Formula & Symmetry & Method & Cell volume V [Å³] & Number of formula units Z \\
\hline
wurtzite SiC & - & Tersoff (force field) & 39.19 & 2 \\
Pb2CdSnSe4 & P2/m & HISS & 215.6 & 1 \\